| compound | symmetry | method | result |
|---|---|---|---|
| Ti2Pd2Au2InAl | P-4m2 | r2SCAN | interband ε2 (3 eV) 15; interband ε2 (5 eV) 9.9 |
| CaCu2Al3 | P6/mmm | r2SCAN | interband ε2 (3 eV) 13; interband ε2 (5 eV) 6.4 |
| ThIrIn5 | P4/mmm | r2SCAN | interband ε2 (0.5 eV) 43; interband ε2 (0.75 eV) 28; interband ε2 (1 eV) 22; interband ε2 (1.25 eV) 18; interband ε2 (1.5 eV) 18; interband ε2 (2 eV) 24 |
| AgAl2 | Pmmn | r2SCAN | interband ε2 (0.5 eV) 92; interband ε2 (0.75 eV) 87; interband ε2 (1 eV) 69; interband ε2 (1.25 eV) 45; interband ε2 (1.5 eV) 30; interband ε2 (2 eV) 20 |
| Au6Ga2Sn | C2/m | r2SCAN | interband ε2 (3 eV) 7.7; interband ε2 (5 eV) 4.8 |
| Dy4Ni2InGe4 | C2/m | r2SCAN | interband ε2 (3 eV) 15; interband ε2 (5 eV) 9.2 |
| GaAlGe | F-43m | r2SCAN | interband ε2 (3 eV) 3.9; interband ε2 (5 eV) 5.3 |
| Ni2Te | P-3m1 | r²SCAN+rVV10 | interband ε2 (0.5 eV) 32; interband ε2 (0.75 eV) 33; interband ε2 (1 eV) 30; interband ε2 (1.25 eV) 27; interband ε2 (1.5 eV) 20; interband ε2 (2 eV) 15 |
| YZr2P3 | Immm | r2SCAN | interband ε2 (3 eV) 12; interband ε2 (5 eV) 8.7 |
| V6SnAs | Pm-3 | r2SCAN | interband ε2 (3 eV) 21; interband ε2 (5 eV) 8.7 |
| CeNiRu2B2 | Cmmm | r2SCAN | interband ε2 (0.5 eV) 24; interband ε2 (0.75 eV) 30; interband ε2 (1 eV) 34; interband ε2 (1.25 eV) 36; interband ε2 (1.5 eV) 35; interband ε2 (2 eV) 26 |
| Ti3Rh3Ge2Si | P-62m | r2SCAN | interband ε2 (3 eV) 19; interband ε2 (5 eV) 9.5 |